Simulation summary

r²SCAN+U run on Ba2Cu2FeO6 (space group C2/m, no. 12) finished: saturation magnetisation μ_0M_s = 0.15 T, Fermi-level spin polarization = 100 %
GGA-PBEsol run on LaPdSn (space group P-62m), +3% uniaxial strain along [11-20] finished: volume = 23 Å³/atom
PBEsol+DMFT run on Zr3Ir6Fe2Co (space group C2/m) finished: maximum dynamically screened moment of a d shell in the paramagnetic state = 1.825 Bohr magnetons, maximum short-time (τ = 0) d-shell moment = 2.344 Bohr magnetons, ratio of the quasiparticle effective mass to the band mass = 2.853
r²SCAN+rVV10 with HSE06 band edges run on TeSe5 (space group C2), Br on Se's site, site 4c at 0.11 0.61 0.34 finished: number of unpaired electrons in the +1 charge state = 0.00, number of unpaired electrons in the 0 charge state = 1, number of unpaired electrons in the -1 charge state = 0.00
r²SCAN+rVV10 run on La6Co2Pd (space group P-31m, no. 162) finished: calculated energy band gap = 0.0 eV
GGA-PBEsol run on Ru2PtPd (space group P4/mmm, no. 123), fixed Fe2PtPd cell finished: lowest zone-centre optic mode frequency (negative when imaginary) = 134.4 cm⁻¹
r²SCAN run on NiPtP (space group P2_1/m, no. 11) finished: CIE 1976 lightness = 76, a* (CIELAB colour) = 3, b* = 6, chroma in the CIE L*a*b* colour space = 7
r²SCAN run on VFe4Pt (space group F-43m, no. 216) finished: Re(ε) at 633 nm = -0.82, imaginary part of the dielectric function at 633 nm = 24
r²SCAN run on CaNiIn4 (space group Cmcm, no. 63), (100) face, CaNiIn4 termination above CaNiIn4 finished: displacement of surface nickel atoms away from the middle of the slab = -0.18 Å, displacement of surface calcium atoms away from the middle of the slab = -0.06 Å
HSE06 run on Ge1.889Si1.111N4 (space group P6_3/m, no. 176), substitutionally disordered alloy finished: calculated Eg (with SOC) = 4.55 eV, calculated Eg (direct) = 4.58 eV
HSE06 run on ordered In0.2Al0.8N (space group Imm2, no. 44), neutral vacancy on the In sublattice (V(In)), supercell of 50 atoms finished: average outward breathing displacement of the defect's nearest neighbours = 0.083 Å, greatest distance moved by any host atom = 0.181 Å
r²SCAN+rVV10 run on Sr2SiSe4 (space group Ama2, no. 40) finished: mean vibrational wavenumber of the Sr sublattice = 103 cm⁻¹, mean vibrational wavenumber of the Si sublattice = 369 cm⁻¹, mean vibrational wavenumber of the Se sublattice = 136 cm⁻¹
r²SCAN run on K2UB2O7 (space group C2/c, no. 15) finished: hole effective mass along [010] = 1.5 m_0, m*h (5° off [101]) = 4.0 m_0, m*h (5° off [10−1]) = 19 m_0
r²SCAN run on tetragonal Na2ZnSnS4, (121) face finished: specific surface energy = 0.5 J m-2
r²SCAN+U run on Pb4Fe3O8Br (space group P4/mmm, no. 123) finished: formation energy relative to the convex hull = 22 meV per atom, mass density = 8.25 g/cc, formation enthalpy with spin-orbit coupling = -1.397 eV per atom
r²SCAN run on HfVGaN (space group P-3m1, no. 164) finished: V-projected spin moment magnitude from a calculation with spin-orbit coupling = 0.95 Bohr magnetons